Calculated properties

Q: What does r2SCAN with HSE06 band edges give for O replacing P (O_P) in BaAu2P4 (Fddd) (in the growth that favours it most)?
A: The formation energy with the Fermi level at midgap is 3.04 eV.

Q: What does r2SCAN meta-GGA give for the (010) face of RbC (Pnma) (9.4 Å film) (remark: doubtful: it includes the strain energy of another functional's geometry)?
A: The γ_surf is 0.28 J/m^2.

Q: What does r2SCAN meta-GGA give for MnPd7Ge2 (I4/mmm)?
A: The bulk modulus B is 157 GPa.

Task: estimate the r2SCAN meta-GGA result for Ba2Pt6InSi (C2/m).
Answer: elastic tensor component C44 35.9 GPa, elastic tensor component C55 27.4 GPa, elastic tensor component C66 39.8 GPa, elastic tensor component C15 -4.0 GPa, elastic tensor component C25 -16.2 GPa and elastic tensor component C35 -1.6 GPa

Task: estimate the r2SCAN+rVV10 result for a film of rhodium (111) on sodium chloride (001).
Answer: metal–substrate distance 2.76 angstrom

Q: What does HSE06 hybrid DFT give for the (0001) face of WMo3Se4S4 (P3m1) (outermost layer S, subsurface W, S and Se, from the bulk band edges)?
A: The surface EA is 4.54 eV.

Task: estimate the r2SCAN meta-GGA result for LaC (C2/m).
Answer: average volume of lanthanum atoms by Bader partitioning 24.3 Å³ and average volume of carbon atoms by Bader partitioning 16.2 Å³

Q: What does MACE-MPA-0 (machine-learned potential) give for Ni2GaGe (P63/mmc)?
A: The C44 is 12.09 GPa, the ν (Hill average) is 0.384, the longitudinal sound velocity v_l (polycrystalline) is 4.624 km s⁻¹, the speed of sound (shear waves, polycrystal) is 2.006 km s⁻¹ and the Debye temperature from elastic wave velocities is 284.2 K.

Q: What does r2SCAN meta-GGA give for W7Mo4Cr (P1)?
A: The density of electronic states at ε_F is 0.45 per eV per atom.

Q: What does r2SCAN+rVV10 give for RbNI (P21/c)?
A: The mean atoms-in-molecules (AIM) charge on Rb is 0.83 e, the mean atoms-in-molecules (AIM) charge on N is -0.01 e and the mean atoms-in-molecules (AIM) charge on I is -0.82 e.

Q: What does r2SCAN meta-GGA give for W3Mn3B4 (Amm2)?
A: The logarithmic volume derivative of the magnetic moment is 1.98 and the bulk modulus is 271 GPa.

Task: estimate the r2SCAN meta-GGA result for In4Sn3 (R-3m).
Answer: density 7.16 g/cm³, cohesion energy 2.69 eV/atom and density of states at the Fermi energy 0.49 per eV per atom

Q: What does r2SCAN meta-GGA give for Ba8AuIn2 (C2/m)?
A: The G-modulus is 8.8 GPa, the E-modulus is 22.2 GPa, the Poisson coefficient is 0.26, the density is 5.12 g/cm³, the bulk modulus is 15.1 GPa and the universal anisotropic index is 0.80.

Q: What does HSE06+D3(BJ) give for As2OSe2 (C2/m)?
A: The volume per atom is 20.3 Å^3/atom.

Q: What does r2SCAN+D4 give for BiCd2Br2 (P21/c)?
A: The volume per atom is 33.4 Å^3/atom.

Q: What does r2SCAN meta-GGA give for Y(CN2)F (P21/m)?
A: The Fröhlich coupling constant α for electrons is 3.13, the electron polaron binding energy is 197 meV, the Frohlich coupling strength for holes is 3.01, the hole-polaron binding energy E_b is 181 meV and the average LO phonon energy is 60 meV.

Task: estimate the r2SCAN with HSE06 band edges result for Y vacancy in YBiO4 (P2/c).
Answer: zero-phonon line energy E_ZPL for capture of an electron by the defect with charge +2 1.16 eV, d_FC (electron capture, initial charge state +2) 0.73 eV, average vibrational quantum for electron capture by a centre of charge +2 52 meV, Huang–Rhys factor (lower bound) for electron capture in the +2 charge state 13.9 and classical ΔE_b for nonradiative electron capture at charge +2 0.07 eV

Q: What does r2SCAN meta-GGA give for CaLa5Sn3 (P63/mcm)?
A: The G-modulus is 25.0 GPa, the E-modulus is 63.4 GPa, the Poisson coefficient is 0.27, the density is 6.24 g/cm³, the bulk modulus is 45.7 GPa and the universal anisotropic index is 0.37.

Q: What does r2SCAN with HSE06 band edges give for the H interstitial (H_i) in δ′-SrSiO3 (in the growth that favours it most)?
A: The formation energy E_f of the defect with charge +1 for a Fermi level at the top of the valence band is -2.34 eV and the formation energy E_f of the defect with charge -1 for a Fermi level at the top of the valence band is 6.36 eV.

Task: estimate the r2SCAN meta-GGA result for Sc4GaCBi (Cmcm).
Answer: electric field gradient V_zz at Ga -2.32 ×10²¹ V/m², asymmetry parameter η of the Ga EFG tensor 0.13, absolute value of eQV_zz/h at the gallium nucleus 9.61 MHz, highest nuclear quadrupole resonance frequency of gallium 4.82 MHz, electric field gradient V_zz at C 0.73 ×10²¹ V/m² and asymmetry parameter η of the C EFG tensor 0.15

Task: estimate the r2SCAN with HSE06 band edges result for Cu replacing Zn (Cu_Zn) in 2H-ZnSe (in the growth that favours it most) (remark: further charges may be stable).
Answer: formation energy with the Fermi level at midgap 0.13 eV

Q: What does r2SCAN+U+rVV10 give for LiVCl4 (P-1) (at 300 K)?
A: The median speed of the phonons responsible for heat conduction along the hardest heat-flow direction is 1.5 km s⁻¹ and the median τ_ph (heat carriers, lowest-κ direction) is 12 ps.

Q: What does r2SCAN + SOC give for n-type carriers in SrCuScS3 (Cmcm) (remark: The undoped crystal's own electrons and holes change the coefficient by 10 μV/K or more up to 10¹⁸ per cm³ at 900 K, and the second set's often at heavier doping and lower temperature too. Those values hang on the gap, and on giving electrons and holes the same relaxation time. r2SCAN usually makes a gap too narrow)?
A: The thermopower at 600 K for a doping level of 1e+18 cm⁻³ is -574 uV/K, the thermopower at 600 K for a doping level of 1e+19 cm⁻³ is -377 uV/K, the thermopower at 600 K for a doping level of 1e+20 cm⁻³ is -192 uV/K and the thermopower at 600 K for a doping level of 1e+21 cm⁻³ is -68 uV/K.

Q: What does HSE06 hybrid DFT give for TlCdAsBr6 (P312)?
A: The calculated E_g is 3.04 eV.